Calculated properties

r2SCAN+rVV10 run on Pt₂B(0001)/MgAl₂O₄(111) (remark: this method failed a lab check: work of separation) finished: work of separation = 2.04 J/m²
hybrid DFT (HSE06) run on β-Ca2SiO4 (P21/c), (10-1) surface, ending in 2 O over O, from the bulk band edges finished: surface ionization energy = 6.92 eV
DFT (r2SCAN) run on YV₂Ru₂ (I4/mmm) finished: resistivity times mean free path along worst axis = 17.5 ×10⁻¹⁶ Ω m²
r2SCAN+U+rVV10 run on CsTiGeI₆ (C2) finished: mean electron effective mass = 8.00 m_e
DFT-LDA run on Ca₂PtIn (P4/mmm) (remark: doubtful) finished: mean Fermi velocity = 6.418 10⁵ m/s
r2SCAN+rVV10 run on K₂NaP (P6₃/mmc) finished: mean Bader charge (K) = 0.70 e, mean Bader charge (Na) = 0.75 e, mean Bader charge (P) = -2.15 e
DFT (r2SCAN) run on YCoNi (P-6m2) finished: colour CIELAB (L*) = 81, colour CIELAB (a*) = -1, colour CIELAB (b*) = -2, colour CIELAB (C*) = 2
DFT (r2SCAN) run on ordered Hf₀.₅Zr₀.₅Ni (Amm2) finished: quadrupole coupling size (Zr) = 11.7 MHz, highest NQR line (Zr) = 3.15 MHz
DFT (r2SCAN) run on LiHg₂BSe₄ (I-4), biaxially strained by -1.5% in the (001) plane finished: lowest optical phonon at the zone centre (negative if imaginary) = 27.69 cm⁻¹
r2SCAN+U+rVV10 run on W₂MoO₇ (P-1) finished: density = 8.16 g/cm³, energy above competing phases = 43 meV/atom
DFT (r2SCAN) run on Sr₄O(SeO₃)Se₂ (Pm) (remark: signs depend on the cell's orientation) finished: piezoelectric stress coefficient (e11) = -0.36 C/m², piezoelectric stress coefficient (e12) = 0.02 C/m², piezoelectric stress coefficient (e13) = -0.04 C/m², piezoelectric stress coefficient (e15) = 0.04 C/m², piezoelectric stress coefficient (e24) = -0.17 C/m², piezoelectric stress coefficient (e26) = 0.01 C/m²
hybrid DFT (HSE06) run on BiS₂ (C2/m), (001)-oriented surface, S termination above Bi, S and S, from the bulk band edges finished: surface electron affinity = 3.77 eV